Computed values

Crystal	Symmetry	Case	Theory	Remark	Seebeck coefficient at 300 K (doping 1e+18 per cm³) [μV/K]	Seebeck coefficient at 300 K (doping 1e+19 per cm³) [μV/K]	Seebeck coefficient at 300 K (doping 1e+20 per cm³) [μV/K]	Seebeck coefficient at 300 K (doping 1e+21 per cm³) [μV/K]
CsGaHP3O10	C2	holes	r2SCAN with spin–orbit coupling	The holes are so heavy that they may hop rather than move in bands, which the calculation assumes	778	580	382	182